| formula | space group | theory | result |
|---|---|---|---|
| Hf2ZnSrN4 | Cmcm | DFT (r2SCAN) | shear modulus 108 GPa; Young's modulus 269 GPa; Poisson ratio 0.24; density 9.05 g/cm³; hydrostatic bulk modulus 173 GPa; universal anisotropy index 0.29 |
| GaRhSc2 | P4/mmm | DFT (r2SCAN) | shear modulus 42.7 GPa; Young's modulus 113 GPa; Poisson ratio 0.33; density 6.17 g/cm³; hydrostatic bulk modulus 110 GPa; universal anisotropy index 1.2 |
| AgIn3 | Pm-3m | DFT-PBEsol | shear modulus 2 GPa; Young's modulus 5 GPa |
| Hg2CsBr4 | P-1 | r2SCAN+rVV10 | shear modulus 6 GPa; Young's modulus 15 GPa |